Simulation summary

hexagonal GaPtMn (space group P6$_{3}$/mmc) / r2SCAN / number of electrons in occupied 3d states per Mn atom: 5.5 / DOS-weighted average of E − E$_{F}$ over occupied Mn 3d states: -3.28 eV / number of electrons in occupied 5d states per Pt atom: 9.0 / DOS-weighted average of E − E$_{F}$ over occupied Pt 5d states: -3.88 eV / number of electrons in occupied 4s states per Ga atom: 1.3 / DOS-weighted average of E − E$_{F}$ over occupied Ga 4s states: -7.47 eV
tetragonal CdCuTl$_{2}$Cl$_{6}$ (space group I4/m) / r2SCAN+U+rVV10 / zz component of the Cd electric-field-gradient tensor in its principal axis system: -8.34 ×10²¹ V/m² / EFG asymmetry (Cd): 0.02
cubic Ga$_{7}$InAs$_{8}$ (space group F$\bar{4}$3m), electrons in the conduction band / r2SCAN+SOC (remark: The undoped crystal's own electrons and holes change the coefficient by 10 μV/K or more up to 10¹⁸ per cm³ at 900 K, and the second set's often at heavier doping and lower temperature too. Those values hang on the gap, and on giving electrons and holes the same relaxation time. r2SCAN usually makes a gap too narrow. HSE06 gives these bands a gap of 1.00 eV) / peak τ-scaled power factor σS²/τ at 600 K under the constraint abs(S) ≥ 100 μV K⁻¹: 2.2 ×10¹⁰ W/(m K² s)
rhombohedral Zn$_{2}$Ag$_{5}$Mg$_{5}$ (space group R$\bar{3}$m) / r2SCAN (remark: metallic, and in good metals electrons carry most of the heat) / K/G: 2.75 / v$_{l}$: 4.15 km s⁻¹ / transverse sound velocity: 2.05 km s⁻¹ / average elastic wave velocity v$_{m}$: 2.31 km s⁻¹ / Debye temperature: 261 K / theoretical minimum κ$_{L}$: 0.67 W/m·K
ScGe3 (space group Cmcm) / r2SCAN / elastic tensor component C$_{11}$: 157 GPa / elastic tensor component C$_{12}$: 42.2 GPa / elastic tensor component C$_{13}$: 58.1 GPa / elastic tensor component C$_{22}$: 152 GPa / elastic tensor component C$_{23}$: 50.0 GPa / elastic tensor component C$_{33}$: 170 GPa
Bi$_{0.41}$La$_{0.3}$W$_{0.19}$Te$_{0.1}$O$_{1.835}$ glass / r2SCAN+rVV10 (remark: a learned potential made the glass) / specific heat capacity in the harmonic approximation at 500 K: 0.316 kJ/(kg K) / specific heat capacity in the harmonic approximation at 600 K: 0.324 kJ/(kg K)
YPt3Ge (space group P4mm) / rev-vdW-DF2 / DOS near E$_{F}$ (about ±0.2 eV): 0.411 states/eV per atom
cubic RuRb$_{2}$Br$_{6}$ (space group Fm$\bar{3}$m) / r2SCAN+rVV10 / spontaneous magnetization: 0.085 T
trigonal Sn$_{2}$AlMn$_{12}$Nb$_{3}$Ti$_{6}$ (space group P$\bar{3}$m1) / r2SCAN / crystallographic density D$_{x}$: 6.61 g cm⁻³ / cohesive energy E$_{c}$: 4.12 eV atom⁻¹ / density of states at the Fermi level: 0.69 per eV per atom
stannite-type ZnCu$_{2}$SiTe$_{4}$ / r2SCAN / crystallographic density D$_{x}$: 5.71 g cm⁻³ / signed distance to the hull of all other phases (positive above): 12 meV per atom / cohesive energy E$_{c}$: 3.11 eV atom⁻¹ [experiment: density 5.77 g/cm³ (stannite, 300 K, X-ray)]
rhombohedral ULa$_{3}$Rb$_{3}$Se$_{8}$ (space group R$\bar{3}$m) / r2SCAN+rVV10 shifted to the HSE06 gap / theoretical E$_{onset}$ − E$_{g}$: 0.16 eV / direct absorption onset at α = 10 μm⁻¹: 4.01 eV / linear absorption coefficient (direct transitions, 589 nm): 0.00 per μm / ideal solar cell efficiency η (thickness L = 0.5 μm, direct absorption): 2.5 %
orthorhombic TlHCO$_{2}$ (space group Pnna), Cu in an interstitial position / r2SCAN with HSE06 band edges (remark: further charges may be stable) / ZPL energy for hole capture by the -1 charge state: 3.01 eV / relaxation energy E$_{rel}$ (hole capture, initial charge -1): 1.32 eV / luminescence band maximum for radiative capture of a hole by the defect with charge -1: 1.69 eV / PL FWHM (300 K, hole capture, initial charge -1): 0.65 eV
Ca4Ta2O9 (space group P63/m) / r2SCAN / elastic tensor component C$_{11}$: 222 GPa / elastic tensor component C$_{12}$: 105 GPa / elastic tensor component C$_{13}$: 59.4 GPa / elastic tensor component C$_{33}$: 132 GPa / elastic tensor component C$_{44}$: 46.2 GPa
Zr2TiC3 (space group P-3m1) / r2SCAN / Zr 4d PDOS at E$_{F}$ (states/eV/Zr atom): 0.087 / Ti 3d PDOS at E$_{F}$ (states/eV/Ti atom): 0.12 / C 2p PDOS at E$_{F}$ (states/eV/C atom): 0.16
C16H17ClO6 (space group C2) / r2SCAN+SOC / VB spin splitting: 0.00 meV / conduction-band spin splitting Δ$_{c}$: 0.00 meV
CsLi2(OH)3 (space group P21/m) / r2SCAN / slope of E$_{g}$ versus pressure: 241 meV/GPa / theoretical band-gap deformation potential dE_g/d ln V: -6.18 eV / theoretical direct band gap deformation potential ∂E$_{g}$,dir/∂ln V: -6.18 eV / bulk modulus B: 25.6 GPa
monoclinic NbAlO$_{4}$ / r2SCAN / density of states effective mass for electrons: 3.0 m0 / CB effective density of states at 300 K: 1.3e+20 cm⁻³ / energy separation to the next conduction band: 0.07 eV / hole effective mass: 7.2 m0 / hole DOS effective mass: 10 m0 / effective DOS N$_{v}$ (T = 300 K): 8.3e+20 cm⁻³
cubic LiRbSeO$_{4}$ (space group F$\bar{4}$3m) / LAK / conduction-band effective mass: 0.57 m0
Pm$\bar{3}$m ruthenium aluminide (110) on top of P6$_{3}$/mmc molybdenum diselenide (0001) / r2SCAN+rVV10 (remark: this method failed a lab check: work of separation) / interfacial work of separation: 1.24 J/m^2
Pd7Pb (space group Fm-3m), on the lattice of Ag7Pb / EAM (force field) / polycrystalline shear modulus in the Voigt-Reuss-Hill approximation: 15.98 GPa / polycrystalline Young's modulus (Hill): 44.30 GPa / C11: 74.73 GPa / C12: 59.66 GPa / C44: 26.30 GPa / ν (Hill average): 0.386
Sr2IrSn8 (space group P4/mmm) / r2SCAN / elastic tensor component C$_{11}$: 98.7 GPa / elastic tensor component C$_{12}$: 41.6 GPa / elastic tensor component C$_{13}$: 37.4 GPa / elastic tensor component C$_{33}$: 91.7 GPa / elastic tensor component C$_{44}$: 30.4 GPa / elastic tensor component C$_{66}$: 38.9 GPa
tetragonal Ga$_{4}$MnZnS$_{8}$ (space group P$\bar{4}$) / Boltzmann equation in r2SCAN+rVV10 / coherence fraction κ$_{C}$/(κ$_{P}$ + κ$_{C}$) at 300 K from r2SCAN BTE calculations: 1.00 % / mean relative phonon linewidth at 300 K (BTE, r2SCAN): 0.90 %
Zr3GeN2 (space group P63/mmc), interstitial B / r2SCAN / B binding energy (one added atom): -0.61 eV / lattice volume expansion due to a single boron interstitial: 2.0 Å^3 / ΔM$_{tot}$ of the cell on adding one B atom: 0.00 μ_B
cubic AuCu$_{4}$Tb (space group F$\bar{4}$3m) / r2SCAN / incompressibility: 133 GPa